We ran r2SCAN+rVV10 on the cobalt monotelluride (001) surface (space group #129) and found that its WF is 4.57 eV.
When Fe2Pd3Pt (space group Cmmm) is calculated with r2SCAN + SOC, the magnetic hardness parameter is 0.94, the theoretical limit of the magnetic energy product (BH)_max is 234 kJ/m³ and the spin-only magnetisation is 1.08 T.
When Sn$_2$CuNi (space group #164) is calculated with r2SCAN, the DOS at the Fermi level is 0.37 per eV per atom.
We ran r2SCAN+rVV10 on trigonal IrGe$_4$(10-11)/tetragonal AlGaAs$_2$(100) [zincblende (110)] (remark: this method failed a lab check: work of separation) and found that its W$_{sep}$ is 1.07 J m-2.
We ran LDA on SnAlRu$_3$Y (space group #194) and found that its density of states within about 0.4 eV of the Fermi energy is 1.164 states/eV per atom and its energy relative to the P-6m2 ordering is 26.25 meV/atom.
We ran PBEsol on the (11-20) surface of 2H-YCuO2 (space group P63/mmc) (7.0 Å film) and found that its surface ionization potential is 3.94 eV.
We ran HSE12 on an atomically thin sheet of boron monoselenide (space group #166) (2 layers) and found that its surface ionization potential is 6.03 eV.
When GaAlAg$_2$O$_4$ (space group #166) (1 + 1 superlattice) is calculated with optB86b-vdW, the electron effective mass m* is 0.40 m_0.
We ran LDA on VW$_3$ (space group #123) and found that its min. optical phonon freq. at Γ (imag. as negative) is 156.1 cm^-1.
We ran HSE06 + SOC on positive charge carriers (holes) in ordered ZnTe$_{0.25}$Se$_{0.75}$ (space group #215) and found that its S at carrier concentration 1e+18 cm⁻³ and T = 900 K is 642 μV/K, its S at carrier concentration 1e+19 cm⁻³ and T = 900 K is 444 μV/K, its S at carrier concentration 1e+20 cm⁻³ and T = 900 K is 254 μV/K and its S at carrier concentration 1e+21 cm⁻³ and T = 900 K is 109 μV/K.
We ran PBEsol+DMFT at 600 K with a fixed double counting, paramagnetic on AlFeCr (space group #156) (double counting: fixed, kelvin: 600) and found that its charge gap of the paramagnetic DMFT solution is 0.0 eV, its long-time local moment from DMFT is 2.00 μB and its instantaneous local moment (DFT+DMFT) is 2.78 μB.
We ran HSE06 on Rb3LiHg2F9 (space group P-3m1) and found that its magnitude of the largest Hg magnetic moment within atomic spheres is 0.17 μB and its magnitude of the largest F magnetic moment within atomic spheres is 0.12 μB.
We ran r2SCAN+rVV10 shifted to the HSE06 gap on NiK$_2$Sb$_2$ (space group #63) and found that its calculated optical absorption onset relative to E$_g$ is 0.47 eV and its direct optical absorption onset E$_{onset}$ at 10 μm⁻¹ is 1.62 eV.
We ran r2SCAN+rVV10 on FeRhSe2 (space group P-4m2) and found that its bulk elastic modulus is 42 GPa.
When NiNa$_2$KO$_2$ (space group #139) is calculated with HSE06, the magnetization M is 0.17 μ_B/atom.
We ran MS-PBEl on PtW (space group #51) and found that its calculated E$_{gap}$ is 0.00 eV.